DFT results

[r²SCAN+rVV10] Cr5O12Cl3 [R3, No. 146]: calculated minimum direct energy gap = 1.00 eV
[DFT (PBEsol)] MgGeN2 [R3m, No. 160]: lattice constant a = 3.200 Å, lattice parameter c = 16.20 Å, crystallographic density Dx = 4.334 g/cm³, average nearest-neighbour interatomic distance = 1.876 Å; vs measured: MgGeN2 (Pna21): density = 4.41 g/cm³ (X-ray density, X-ray powder diffraction)
[GW (G₀W₀@PBEsol)] B2PSb [P-4m2, No. 115], at a pressure of 8 GPa: calculated energy band gap = 1.0 eV
[HSE06 hybrid DFT] Na2SrTa2O7 [I4/mmm, No. 139]: calculated energy band gap = 3.6 eV